Computed values

When NaLiPdP2 (space group Cmcm, no. 63) is calculated with r²SCAN+rVV10, the total magnetic moment is 0.00 μB per formula unit.
We ran r²SCAN on SrCuCrF6 (space group P-31c, no. 163) and found that its total magnetic moment is 3.00 μB per formula unit.
We ran r²SCAN+rVV10 on RbTl2SbF6 (space group Fm-3m) and found that its total magnetic moment is 0.00 μB per formula unit.
We ran r²SCAN+U on SrGa3Cr9O19 (space group P63/mmc) and found that its total magnetic moment is 0.00 μB per formula unit.
We ran r²SCAN+rVV10 on Pb3SnTe4 (space group Pmm2, no. 25) and found that its total magnetic moment is 0.00 μB per formula unit.
We ran HSEsol on Au2S (space group Pn-3m, no. 224) and found that its total magnetic moment is 0.00 μB per formula unit.
We ran r²SCAN+rVV10 on LaSc2Te4 (space group Pnma, no. 62) and found that its total magnetic moment is 0.00 μB per formula unit.
When BGO (Bi4Ge3O12) is calculated with HSE, the total magnetic moment is 0.00 μB per formula unit.
We ran r²SCAN on Mg3CdZn2As4 (space group P42mc, no. 105) and found that its total magnetic moment is 0.00 μB per formula unit.
When Cu2CrTe3 (space group C2/m) is calculated with r²SCAN, the total magnetic moment is 0.00 μB per formula unit.
We ran r²SCAN+rVV10 on NbOI2 (space group P-1, no. 2) and found that its total magnetic moment is 0.00 μB per formula unit.
We ran GGA-PBEsol on ScF3 (space group Pm-3m) and found that its total magnetic moment is 0.00 μB per formula unit.
We ran r²SCAN on ZnTiN2 (space group Pna21, no. 33) and found that its total magnetic moment is 0.00 μB per formula unit.
We ran HSE on antifluorite Na2O and found that its total magnetic moment is 0.00 μB per formula unit.
When Sc2MnCo3 (space group R-3m, no. 166) is calculated with r²SCAN, the total magnetic moment is 6.38 μB per formula unit.
We ran DFT-LDA on VMnFeZn (space group F-43m, no. 216) (remark: doubtful: the cell isn't fully relaxed) and found that its total magnetic moment is 0.00 μB per formula unit.